Computed values

| Crystal | Space group | Theory | Heat capacity Cv at 50 K [J/(mol K)] | Heat capacity Cv at 100 K [J/(mol K)] | Heat capacity Cv at 200 K [J/(mol K)] | Heat capacity Cv at 298 K [J/(mol K)] | Heat capacity Cv at 600 K [J/(mol K)] | Heat capacity Cv at 1000 K [J/(mol K)] | expt. |
|---|---|---|---|---|---|---|---|---|---|
| Zr6N | P-31m | r²SCAN | 45.5 | 104.3 | 145.6 | 159.6 | 170.1 | 172.9 | - |
| Pt(NO3)2 | P21/c | r²SCAN+rVV10 | 28.8 | 63.0 | 106.2 | 134.1 | 183.6 | 206.1 | - |
| Bi₂NiGeO₆ | R3 | r²SCAN+U | 40 | 90 | 164 | 201 | 235 | 244 | - |
| testibiopalladite (PdSbTe) | - | r²SCAN | 32.1 | 57.9 | 69.9 | 72.6 | 74.4 | 74.7 | - |
| Cu₂SiS₃ | Cmc2₁ | r²SCAN | 33.6 | 72.0 | 114.0 | 130.2 | 144.0 | 147.6 | - |
| YAg₃S₃ | R3̄ | r²SCAN | 77.7 | 122.5 | 156.1 | 165.9 | 172.2 | 173.6 | - |
| ytterbium(II) iodide (YbI₂) | P3̄m1 | r²SCAN+rVV10 | 48.9 | 66.3 | 72.6 | 73.8 | 74.7 | 74.7 | - |
| dichromium pentoxide (Cr₂O₅) | Pmmn | r²SCAN+U+rVV10 | 18.2 | 47.6 | 93.8 | 120.4 | 154.7 | 166.6 | - |
| Ti₃GeO₈ | C222 | r²SCAN | 18 | 71 | 163 | 216 | 272 | 289 | - |
| Cs₂KCuF₆ | Fm3̄m | r²SCAN | 76 | 140 | 200 | 223 | 242 | 247 | - |
| RbAu(IO₃)₄ | C2 | r²SCAN | 106 | 194 | 293 | 349 | 416 | 436 | - |
| AgScHfS₄ | Imma | r²SCAN | 44.8 | 94.5 | 143.5 | 158.9 | 170.8 | 172.9 | - |
| Ba₂YGaTe₅ | Cmc2₁ | r²SCAN+rVV10 | 122.4 | 185.4 | 213.3 | 219.6 | 223.2 | 224.1 | - |
| AlSiP | R3m | r²SCAN | 7.5 | 23.7 | 48.9 | 60.6 | 70.8 | 73.2 | - |
| Nb₅N₆ | P6₃/mcm | r²SCAN | 21 | 70 | 152 | 200 | 252 | 266 | - |
| GeVO4 | Cmmm | r²SCAN+U | 6.0 | 29.4 | 76.2 | 104.4 | 135.6 | 144.0 | - |
| SrSi7N10 | Pc | r²SCAN | 27 | 74 | 173 | 252 | 373 | 418 | - |
| Ba2LaTaO6 | P21/c | r²SCAN | 62 | 122 | 184 | 212 | 238 | 245 | - |
| LuWO₄Cl | P1̄ | r²SCAN | 35.7 | 77.0 | 118.3 | 137.2 | 161.0 | 169.4 | - |
| Rb₂Pt(IO₃)₆ | R3̄ | r²SCAN | 146 | 286 | 440 | 526 | 624 | 653 | - |
| Ca2PbAlF9 | P-1 | r²SCAN+rVV10 | 51 | 127 | 228 | 272 | 309 | 318 | - |
| CaIn₂F₈ | C2/m | r²SCAN | 53 | 121 | 201 | 235 | 263 | 271 | - |
| barium tritelluride (BaTe₃) | P4̄2₁m | r²SCAN+rVV10 | 63.2 | 86.8 | 96.0 | 98.0 | 99.2 | 99.6 | - |
| Cs₂MnSnTe₄ | Fddd | r²SCAN+rVV10 | 124.8 | 168.8 | 190.4 | 195.2 | 198.4 | 199.2 | - |
| Pb₇SnTe₈ | Fm3̄m | r²SCAN+rVV10 | 285 | 363 | 390 | 395 | 398 | 398 | - |
| BaCuScTe₂Se | Cmcm | r²SCAN+rVV10 | 67.8 | 115.8 | 139.8 | 145.2 | 148.2 | 149.4 | - |
| protoenstatite (magnesium metasilicate) (MgSiO3) | - | r²SCAN | 6.0 | 24.5 | 59.5 | 80.5 | 108.5 | 118.0 | MgSiO3 (phase not stated): heat capacity = 81.4 J/(mol K) (295.3 K, sample contained 5.6% Mg2SiO4; corrected for free silica) |
| LaAlIrO₆ | P3̄1c | r²SCAN | 28.8 | 64.8 | 127.8 | 165.6 | 206.1 | 217.8 | - |
| V₂SiO₅ | Fddd | r²SCAN+U | 12.0 | 44.8 | 103.2 | 136.0 | 176.8 | 190.4 | - |
| L12 MnZn₃ | Pm3̄m | r²SCAN | 28.0 | 66.8 | 89.6 | 94.8 | 98.4 | 99.2 | - |
| La4MnSi3O13 | P63 | r²SCAN+U | 67 | 178 | 311 | 384 | 475 | 504 | - |
| InSiSe3 | P-31m | r²SCAN+rVV10 | 42.5 | 79.0 | 105.0 | 114.5 | 122.0 | 123.5 | - |